Simulation summary

Calculations on BiNiIn2S6 (P21/m) with r2SCAN (remark: The state that began with all its spins parallel has lost its moments, and lies 27 meV per spin above this order in r2SCAN+rVV10, which is far less than parallel spins do in the model. So its spins don't follow the model, and none of these values can be relied on) yield a T_MFA of 270 K, a paramagnetic Curie–Weiss temperature of -235 K and a magnon bandwidth of 346 meV. With r2SCAN+U, we obtain for CoSn2O5 (Cmcm) a T_MFA of 44 K, a paramagnetic Curie–Weiss temperature of -42 K, a magnon bandwidth of 7.8 meV and a maximum magnon velocity v_max of 3.8 km s⁻¹. Calculations on CaFe2F10 (Pc) with r2SCAN+U yield a T_MFA of 239 K, a paramagnetic Curie–Weiss temperature of -220 K, a magnon bandwidth of 31 meV and a maximum magnon velocity v_max of 18 km s⁻¹. With r2SCAN+rVV10, we obtain for GdBiOSe₂ (P4/nmm) a T_MFA of 11 K, a paramagnetic Curie–Weiss temperature of -24 K, a magnon bandwidth of 0.73 meV and a maximum magnon velocity v_max of 0.13 km s⁻¹.